Simulation summary

Experiment gives Sb (R-3m) a Debye temperature of 210 K (rhombohedral, calorimetric). Within HSEsol, rhombohedral Sb [R-3m] is found to have a ΘD of 234 K.

As measured, KTaO3 (Pm-3m) has a Debye temperature of 594 K (cubic perovskite, from elastic constants, low-temperature limit). Within HSEsol, cubic potassium tantalate is found to have a ΘD of 633 K.